YMg16Al12 (I-43m) was studied in r2SCAN, where its energy above the ground-state hull equals 5 meV/atom, its cohesive energy of the solid equals 2.65 eV per atom, its D(E_F) equals 0.39 per eV per atom, its γ_band equals 26.7 mJ/(mol K²) and its D_calc equals 2.32 g/cm3.
Sc2TiIr5B2 (No. 127) was studied in r2SCAN, where its energy above the ground-state hull equals 0.0 meV/atom, its cohesive energy of the solid equals 7.05 eV per atom, its D(E_F) equals 0.24 per eV per atom, its γ_band equals 5.6 mJ/(mol K²), its D_calc equals 13.67 g/cm3 and its SOC-corrected formation energy equals -0.955 eV per atom.
Ca2NiIrSb2 (No. 72) was studied in r2SCAN, where its energy above the ground-state hull equals 95 meV/atom, its cohesive energy of the solid equals 4.18 eV per atom, its D(E_F) equals 0.43 per eV per atom, its γ_band equals 6.06 mJ/(mol K²), its D_calc equals 7.12 g/cm3 and its SOC-corrected formation energy equals -0.671 eV per atom.
Within r2SCAN, Fe6NiIr (No. 65) is found to have an energy above the ground-state hull of 21 meV/atom, a cohesive energy of the solid of 5.07 eV per atom, a D(E_F) of 0.51 per eV per atom, a γ_band of 9.52 mJ/(mol K²), a D_calc of 9.96 g/cm3 and a SOC-corrected formation energy of -0.095 eV per atom.
Sn2AsTe (No. 166) was studied in r2SCAN+rVV10, where its energy above the ground-state hull equals 36 meV/atom, its cohesive energy of the solid equals 3.28 eV per atom, its D(E_F) equals 0.54 per eV per atom, its γ_band equals 5.12 mJ/(mol K²), its D_calc equals 6.74 g/cm3 and its SOC-corrected formation energy equals -0.145 eV per atom.
Within r2SCAN, Zr4Rh12P (Im-3m) is found to have an energy above the ground-state hull of 0.0 meV/atom, a cohesive energy of the solid of 6.20 eV per atom, a D(E_F) of 0.76 per eV per atom, a γ_band of 30.3 mJ/(mol K²) and a D_calc of 10.47 g/cm3.
YAu4Zn3 (No. 166) was studied in r2SCAN, where its energy above the ground-state hull equals 45 meV/atom, its cohesive energy of the solid equals 3.24 eV per atom, its D(E_F) equals 0.37 per eV per atom, its γ_band equals 6.96 mJ/(mol K²), its D_calc equals 12.38 g/cm3 and its SOC-corrected formation energy equals -0.469 eV per atom.
Within r2SCAN, Pd8Cu2Al (No. 12) is found to have an energy above the ground-state hull of 25 meV/atom, a cohesive energy of the solid of 4.29 eV per atom, a D(E_F) of 0.80 per eV per atom, a γ_band of 20.8 mJ/(mol K²) and a D_calc of 10.69 g/cm3.
Zr2RuAl3 (No. 194) was studied in r2SCAN, where its energy above the ground-state hull equals 3 meV/atom, its cohesive energy of the solid equals 5.43 eV per atom, its D(E_F) equals 0.58 per eV per atom, its γ_band equals 8.16 mJ/(mol K²) and its D_calc equals 5.90 g/cm3.
Within r2SCAN, Sc5MgPt6 (No. 71) is found to have an energy above the ground-state hull of 7 meV/atom, a cohesive energy of the solid of 5.91 eV per atom, a D(E_F) of 0.47 per eV per atom, a γ_band of 13.3 mJ/(mol K²), a D_calc of 11.28 g/cm3 and a SOC-corrected formation energy of -1.223 eV per atom.
LaRh2Zn4 (No. 136) was studied in r2SCAN, where its energy above the ground-state hull equals 40 meV/atom, its cohesive energy of the solid equals 3.50 eV per atom, its D(E_F) equals 0.35 per eV per atom, its γ_band equals 5.81 mJ/(mol K²) and its D_calc equals 8.48 g/cm3.
LaBiPuO2 (No. 107) was studied in r2SCAN, where its energy above the ground-state hull equals 7 meV/atom, its cohesive energy of the solid equals 5.78 eV per atom, its D(E_F) equals 0.25 per eV per atom, its γ_band equals 2.95 mJ/(mol K²), its D_calc equals 9.26 g/cm3 and its SOC-corrected formation energy equals -2.760 eV per atom.
Within r2SCAN, HfPd4Au2 (P1) is found to have an energy above the ground-state hull of 45 meV/atom, a cohesive energy of the solid of 4.75 eV per atom, a D(E_F) of 0.29 per eV per atom, a γ_band of 4.83 mJ/(mol K²), a D_calc of 14.61 g/cm3 and a SOC-corrected formation energy of -0.530 eV per atom.
Within r2SCAN, V6GaSb (Pm-3) is found to have an energy above the ground-state hull of 47 meV/atom, a cohesive energy of the solid of 4.41 eV per atom, a D(E_F) of 1.24 per eV per atom, a γ_band of 23.36 mJ/(mol K²), a D_calc of 7.26 g/cm3 and a SOC-corrected formation energy of -0.230 eV per atom.
KBaAu2H6 (No. 15) was studied in r2SCAN, where its energy above the ground-state hull equals 46 meV/atom, its cohesive energy of the solid equals 2.67 eV per atom, its D(E_F) equals 0.25 per eV per atom, its γ_band equals 6.0 mJ/(mol K²), its D_calc equals 6.18 g/cm3 and its SOC-corrected formation energy equals -0.303 eV per atom.
Within r2SCAN, Y2Pd3AuSi4 (No. 115) is found to have an energy above the ground-state hull of 45 meV/atom, a cohesive energy of the solid of 5.11 eV per atom, a D(E_F) of 0.34 per eV per atom, a γ_band of 7.9 mJ/(mol K²), a D_calc of 7.70 g/cm3 and a SOC-corrected formation energy of -0.854 eV per atom.
Within r2SCAN, Hf2Rh3 (No. 12) is found to have an energy above the ground-state hull of 0.0 meV/atom, a cohesive energy of the solid of 6.76 eV per atom, a D(E_F) of 0.35 per eV per atom, a γ_band of 4.15 mJ/(mol K²), a D_calc of 13.53 g/cm3 and a SOC-corrected formation energy of -0.952 eV per atom.
Sr5Mg4Ga4 (No. 87) was studied in r2SCAN, where its energy above the ground-state hull equals 43 meV/atom, its cohesive energy of the solid equals 2.41 eV per atom, its D(E_F) equals 0.67 per eV per atom, its γ_band equals 20.5 mJ/(mol K²) and its D_calc equals 3.58 g/cm3.
Within r2SCAN, ScPt2Al (No. 47) is found to have an energy above the ground-state hull of 77 meV/atom, a cohesive energy of the solid of 5.93 eV per atom, a D(E_F) of 0.33 per eV per atom, a γ_band of 3.12 mJ/(mol K²), a D_calc of 12.12 g/cm3 and a SOC-corrected formation energy of -1.160 eV per atom.
Mg2Ga2Sn (No. 127) was studied in r2SCAN, where its energy above the ground-state hull equals 116 meV/atom, its cohesive energy of the solid equals 2.53 eV per atom, its D(E_F) equals 0.35 per eV per atom, its γ_band equals 4.10 mJ/(mol K²), its D_calc equals 5.00 g/cm3 and its SOC-corrected formation energy equals -0.054 eV per atom.
Ni9AlSn2 (No. 123) was studied in r2SCAN, where its energy above the ground-state hull equals 11 meV/atom, its cohesive energy of the solid equals 4.55 eV per atom, its D(E_F) equals 0.50 per eV per atom, its γ_band equals 14.0 mJ/(mol K²), its D_calc equals 9.12 g/cm3 and its SOC-corrected formation energy equals -0.219 eV per atom.
Pd5GaAs (No. 123) was studied in r2SCAN, where its energy above the ground-state hull equals 0.0 meV/atom, its cohesive energy of the solid equals 4.25 eV per atom, its D(E_F) equals 0.12 per eV per atom, its γ_band equals 2.03 mJ/(mol K²) and its D_calc equals 10.42 g/cm3.
Sr7Al4Sn9 (Fmm2) was studied in r2SCAN, where its energy above the ground-state hull equals 40 meV/atom, its cohesive energy of the solid equals 3.35 eV per atom, its D(E_F) equals 0.35 per eV per atom, its γ_band equals 16.6 mJ/(mol K²), its D_calc equals 4.78 g/cm3 and its SOC-corrected formation energy equals -0.539 eV per atom.
Within r2SCAN, PrPdP (No. 194) is found to have an energy above the ground-state hull of 0.0 meV/atom, a D(E_F) of 0.29 per eV per atom, a γ_band of 2.04 mJ/(mol K²) and a D_calc of 7.48 g/cm3.